optB86b-vdW predicts that AgMgInI6 (R3) has a D_calc of 5.32 g/cm³ and an energy relative to the most stable decomposition products of -1 meV/atom.
DFT-r2SCAN predicts that germanium telluride (P6_3mc) has a D_calc of 4.14 g/cm³, an energy relative to the most stable decomposition products of 109 meV/atom and a cohesive energy Ec of 3.03 eV per atom. When GeTe (R3m) is measured, the cohesive energy is 589 kJ/mol (heats of formation). When GeTe (rhombohedral, low-temperature, R3m) is measured, the density is 6.2 g/cm³ (experimental density).
vdW-DF-cx gives BiAsP2Se6 (P1) a D_calc of 5.51 g/cm³.
DFT-PBE gives SrPtAl4Si2 (P4/mmm) a D_calc of 4.90 g/cm³, a cohesive energy Ec of 4.31 eV per atom and a DOS at the Fermi level of 0.26 per eV per atom.